Computed values

Formula & Space group & Method & Result \\
\hline
Pb4IBr7 & Cm, monoclinic & AM05 & cell volume 924.4 Å³; number of atoms in the cell 24; volume per atom 38.52 Å³ \\
RuB2 & Pmmn & PET-OMAD-S (machine-learned potential) & conventional cell volume (6 atoms) 53.02 Å³; volume per atom 8.836 Å³ \\
Pb3SSeTe & P3m1, trigonal & WC & cell volume (Z = 1) 173.6 Å³ \\
Bi3Ca2SrCs3 & Cmme, orthorhombic & PBE & unit cell volume (36 atoms) 1731 Å³ \\